tetragonal ScZnAl2 (space group P4/mmm) was studied in GGA-PBEsol, where its magnetic moment equals 0.00 μB/formula unit. Within r²SCAN, cubic CsSrIrH6 (space group F-43m) is found to have a total magnetic moment of 0.00 μB per formula unit. Within r²SCAN0, orthorhombic copper metagermanate (space group Pmma) (remark: not the ground state) is found to have a total spin moment per formula unit of 1.0 μB. orthorhombic Co2TaTe2 (space group Pnma) was studied in r²SCAN+rVV10, where its magnetic moment equals 0.00 μB per formula unit. Within GGA-PBEsol, hexagonal TiBeGe (space group P63/mmc) is found to have a total magnetic moment of 0.00 μB per formula unit. Within r²SCAN, orthorhombic Na2AuBi (space group Cmcm) is found to have a magnetic moment of 0.00 μB/formula unit. Pd2AgHg (space group I4/mmm) was studied in GGA-PBEsol, where its net magnetic moment equals 0.00 μB per formula unit. cubic Sc3NbC3 (space group Pm-3m) was studied in r²SCAN, where its magnetic moment equals 0.00 μB/formula unit. Within rSCAN, Nb2WReS8 (space group P3m1) is found to have a total magnetization per formula unit of 0.02 μ_B. orthorhombic VNbO4 (space group Pbcn) was studied in SCAN, where its total magnetic moment equals 2.00 μB/formula unit. ThOsSiO (space group P4/nmm) was studied in r²SCAN, where its net magnetic moment equals 0.00 μB per formula unit. Within r²SCAN, monoclinic Co4Al13 (space group C2/m) is found to have a magnetic moment per formula unit of 0.00 μB. orthorhombic IrCr2AsO8 (space group Cmmm) was studied in HSE (remark: doubtful; another spin order may be lower), where its total magnetization per formula unit equals 4.00 μ_B. orthorhombic KU2Se6 (space group Immm) was studied in HSE (remark: doubtful: the k-mesh, or the interpolation on it, may be too coarse), where its net moment equals 3.40 μB/formula unit. Within OFR2, hexagonal GdHgGa (space group P63/mmc) (remark: another spin order may be lower) is found to have a total magnetic moment of 7.43 μB per formula unit. Within r²SCAN, triclinic Cu13Ag7 (space group P1) is found to have a magnetic moment per formula unit of 0.00 μB.